Calculated properties

DFT (r2SCAN) run on VPd2Pt3 [P21/m] finished: modulus of rigidity = 91.3 GPa, E-modulus = 242 GPa, Poisson's ratio (μ) = 0.32, density ρ = 15.9 g/cc, K = 227 GPa, elastic anisotropy index Aᵁ = 0.54
r2SCAN+U run on FeP2O6 [C2/c] finished: maximum integrated spin magnetization within an atomic sphere = 3.48 μ_B, energy change from the most favourable altermagnetic order to the most favourable competing order = -1.6 meV per magnetic atom
r2SCAN+rVV10 run on BaCaZnP2 [Cmc21] finished: formation energy from the elements = -1.08 eV/atom
DFT (r2SCAN) run on CeP7 [P21/c] finished: magnetic moment per atom = 0.06 μB per atom
DFT (r2SCAN) run on BaRh2P2 [I4/mmm] finished: ω_p (E ∥ a) = 4.5 eV, plasma frequency ω_p along c = 3.7 eV
DFT (LDA) run on ZrCo3B2 [R-3m] finished: near-Fermi-level density of states (DOS, window half-width ≈ 0.4 eV) = 0.571 states/eV per atom
DFT (r2SCAN) run on TbPS [Pnma] finished: nearest-neighbour P–P distance = 2.24 angstrom, distance between the nearest terbium and sulfur atoms = 2.75 angstrom
DFT (LDA) run on C7H8Cl2O4 [C2], at 4 GPa (remark: doubtful) finished: orientationally averaged effective hole mass (harmonic average) = 8.751 m0
DFT (r2SCAN) run on BaTa2F12 [P1] finished: energy above hull (E_hull) = 25 meV atom⁻¹, cohesion energy = 5.57 eV/atom, density ρ = 4.86 g/cc, spin-orbit-corrected formation energy per atom = -3.670 eV/atom
HSE12 run on Cr2FePt9 [P4/mmm] finished: magnetic moment per atom = 1.14 μB per atom
DFT (r2SCAN) run on Ba3TiO5 [P-43m] (remark: doubtful) finished: orientationally averaged effective hole mass (harmonic average) = 1.163 m0
DFT (r2SCAN) run on La4RuAg3 [P4/mmm] finished: volume = 26.3 Å3/atom